Simulation summary

crystal & symmetry & method & VB1–VB2 splitting [eV] \\
\hline
Tl3Ga9O2S13 & P-6 & r2SCAN meta-GGA & 0.12 \\
Fr$_{2}$RbInI$_{6}$ & Fm$\bar{3}$m & r2SCAN+rVV10 & 0.00 \\
Sb2Te2S & R-3m & r2SCAN+rVV10 & 1.26 \\
ThSnCl$_{6}$ & P$\bar{3}$1c & r2SCAN+rVV10 & 0.50 \\
C$_{15}$H$_{13}$IN$_{2}$OS & P$\bar{1}$ & r2SCAN+rVV10 & 0.06 \\
scheelite-type scandium orthovanadate & I4$_{1}$/a & r2SCAN meta-GGA & 0.00 \\
MgCdPtO$_{4}$ & Imma & r2SCAN meta-GGA & 0.22 \\
Ba2SiS4 & P21/c & r2SCAN+rVV10 & 0.00 \\
Rb$_{2}$HgSnSe$_{4}$ & I$\bar{4}$2m & r2SCAN+rVV10 & 0.00 \\
Sr2CaWO6 & P21/c & r2SCAN meta-GGA & 0.00 \\
K3PaNb2O9 & P-3m1 & r2SCAN meta-GGA & 0.00 \\
Cs$_{2}$U$_{2}$W$_{2}$O$_{13}$ & P$\bar{1}$ & r2SCAN meta-GGA & 0.00 \\
K$_{3}$GeSe$_{3}$ & C2/m & r2SCAN+rVV10 & 0.06 \\
Ba$_{2}$GeSe$_{4}$ & P2$_{1}$/m & r2SCAN+rVV10 & 0.13 \\
Dy$_{4}$GaSbS$_{9}$ & Aea2 & r2SCAN meta-GGA & 0.00 \\
K$_{2}$AlP$_{2}$S$_{7}$ & C2/m & r2SCAN+rVV10 & 0.04 \\